Calculated properties

| compound | symmetry | theory | result |
|---|---|---|---|
| Na₂CuPd₂O₆ | #12 | DFT-r2SCAN | E_above_hull 0.0 meV per atom; E_coh per atom 3.82 eV/atom; calculated density 5.38 g/cm³ |
| C6H17Cl2N3O5Pt | P-1 | r²SCAN+rVV10 | E_above_hull 179 meV per atom; E_coh per atom 4.17 eV/atom; calculated density 2.46 g/cm³; formation energy with SOC -0.544 eV/atom |